First-principles data

| compound | symmetry | theory | static relative permittivity |
|---|---|---|---|
| O4 Sb1 Sc1 | No. 13 | r2SCAN | 14.3 |
| SrMgGe (strontium magnesium germanide) | No. 62 | r2SCAN | 28.0 |